Task: estimate the HSE06 result for MgHg3S4 (C2/m).
Answer: computed band gap 1.3 eV